When ScGaO₃ in #12 (temperature: 300) is calculated with Boltzmann equation in PBEsol, the PBEsol-BTE ⟨κ_lat⟩ at room temperature is 18.97 W/mK.